DFT results

PBE+U gives orthorhombic Fe4YSr2O8 (#65) a cell volume of 416.4 Å³, a number of formula units Z of 2 and a volume per atom of 13.88 Å³.
LDA gives orthorhombic MoTi (#67) a cell volume of 122.9 Å³ and a number of atoms in the cell of 8.
r2SCAN gives hexagonal Ga3Zr5Si (#193) a cell volume (Z = 2) of 347.6 Å³ and a volume per atom of 19.31 Å³.
PBEsol gives half-Heusler SnPdZr a cell volume (Z = 4) of 251.2 Å³ and a volume per atom of 20.93 Å³.
r2SCAN gives RhAl2 (I4/mmm) a cell volume (6 atoms) of 83.76 Å³.
PET-OMat-S (machine-learned potential) predicts that orthorhombic GeBi2SeTe3 (#44) has a cell volume of 495.3 Å³, a number of formula units Z of 2 and a volume per atom of 35.38 Å³.
PBE+D3(BJ) predicts that GaVO2Se2 (P-6m2) has a cell volume (Z = 1) of 89.76 Å³ and a volume per atom of 14.96 Å³.
r²SCAN+rVV10 predicts that 3C-aluminum nitride has a cell volume (8 atoms) of 83.12 Å³.
r2SCAN predicts that AgP3O8 (C2/m) has a cell volume (Z = 2) of 283.3 Å³ and a volume per atom of 11.80 Å³.
PET-OMat-S (machine-learned potential) gives rhombohedral ScCdAsSe (#160) a cell volume (hexagonal axes, Z = 3) of 351.5 Å³ and a volume per atom of 29.29 Å³.
r2SCAN predicts that rhombohedral Sn4TiGe3O12 (#148) has a cell volume (hexagonal axes) of 1872 Å³ and a number of atoms in the cell of 120.
LDA gives trigonal Tl3Pd2 (#164) a cell volume (Z = 1) of 104.3 Å³.
Stillinger-Weber (force field) gives monoclinic Zn4S3Te (#6) a cell volume of 177.3 Å³, a number of formula units Z of 1 and a volume per atom of 22.17 Å³.
HSE06 gives orthorhombic GaCu3TiTa (#38) a cell volume (Z = 2) of 172.9 Å³.
PBEsol gives MgSc2Fe (P4/mmm) a cell volume of 75.14 Å³, a number of atoms in the cell of 4 and a volume per atom of 18.79 Å³.
r²SCAN+rVV10 gives rhombohedral iron(III) iodide (#148) a cell volume (hexagonal axes) of 837.8 Å³ and a number of formula units Z of 6.
PET-OMat-S (machine-learned potential) gives GeSi3 (P2/m) a cell volume of 169.2 Å³ and a number of formula units Z of 2.
r2SCAN gives trigonal HfTlCsF6 (#149) a cell volume of 212.9 Å³ and a number of atoms in the cell of 9.
PBEsol predicts that orthorhombic SrLiAs (#62) has a cell volume (Z = 4) of 270.0 Å³.
GFN1-xTB (tight binding) predicts that hexagonal WSSe (#187) has a cell volume (6 atoms) of 107.1 Å³ and a volume per atom of 17.85 Å³.
rev-vdW-DF2 gives cubic PO2 (#204) a cell volume of 531.6 Å³ and a number of formula units Z of 12.
revPBE predicts that cristobalite-type germanium dioxide (#92) has a cell volume of 191.7 Å³, a number of formula units Z of 4 and a volume per atom of 15.98 Å³.
PBE gives beta-brass (ZnCu) a cell volume (2 atoms) of 26.14 Å³.
MACE-MPA-0 (machine-learned potential) predicts that hexagonal AlTi2N3 (#186) has a cell volume (Z = 2) of 137.6 Å³ and a volume per atom of 11.47 Å³.